We ran PBEsol, harmonic, at constant volume on NiSi2P3 (#44) and found that its constant-volume heat capacity at 298 K (PBEsol, harmonic approximation) is 122.4 J/(mol K). We ran PBEsol, harmonic, at constant volume on LiLuSi2O6 (#15) and found that its constant-volume heat capacity at 298 K (PBEsol, harmonic approximation) is 169 J/(mol K).